With r2SCAN+rVV10, we obtain for PdGeS2Se (space group C2/m) a shortest Se–X distance (X in the first shell) of 2.378 Å and a longest Se bond length in the first coordination shell of 2.440 Å.